## orthorhombic CuLaNi in Pmma, No. 51
r2SCAN results
electrons per atom (filled shells, La 5d): 2.3
band centre from the Fermi level (filled shells, La 5d): -2.41 eV
electrons per atom (filled shells, La 4f): 0.2
band centre from the Fermi level (filled shells, La 4f): -1.90 eV
electrons per atom (filled shells, Ni 3d): 8.9
band centre from the Fermi level (filled shells, Ni 3d): -1.79 eV

## monoclinic B2Ba2CaO6 in C2/m, No. 12, Ba monovacancy (V_Ba)
r²SCAN with HSE06 band edges results
remark: further charges may be stable
emission width at 300 K (electron capture at charge -1): 0.73 eV

## RbSb in P21/c
r²SCAN+rVV10 results
hole mass (along b): 0.55 m_e
hole mass (at 4° from a): 3.4 m_e
hole mass (at 4° from the normal to the ab plane): 12 m_e

## trigonal HfMgN2 in P3m1, No. 156
LDA results
bulk modulus: 190 GPa

## monoclinic Cu2GeHgS2Te2 in C2, No. 5, temperature: 300
HSE06 results
lattice thermal conductivity in its best direction at 300 K by the Boltzmann equation in HSE06: 1.86 W/(m K)
mean lattice thermal conductivity with one isotope of each element at 300 K by the Boltzmann equation in HSE06: 1.63 W/(m K)
share of the heat-carrying phonons' scattering that is by four-phonon collisions at 300 K by the Boltzmann equation in HSE06: 19.7 %
free path beyond which half of the heat is carried at 300 K by the Boltzmann equation in HSE06: 80.8 nm
lattice thermal conductivity along a at 300 K by the Boltzmann equation in HSE06: 1.65 W/(m K)
lattice thermal conductivity along b at 300 K by the Boltzmann equation in HSE06: 1.60 W/(m K)

## tetragonal GaGeLaMg2 in I4mm, No. 107
r2SCAN results
plasma frequency: 3.72 eV
rms Fermi velocity: 5.70 ×10⁵ m/s
resistivity times mean free path: 22.1 ×10⁻¹⁶ Ω m²
lowest plasma frequency: 3.28 eV
highest plasma frequency: 4.48 eV
resistivity times mean free path along best axis: 15.2 ×10⁻¹⁶ Ω m²

## trigonal Ba2CrO6Pd in P-3m1, No. 164
r²SCAN+U and HSE06 results
remark: has imaginary modes
electronic permittivity: 4.84
refractive index: 2.20
birefringence: 0.624
reflectance below the gap: 0.141
electronic polarisability: 19.0 Å³ per formula unit
highest polar longitudinal frequency: 666 cm-1

## orthorhombic Cl3InPb in Pnma, No. 62
r²SCAN+rVV10 results
energy of formation: -1.2 eV per atom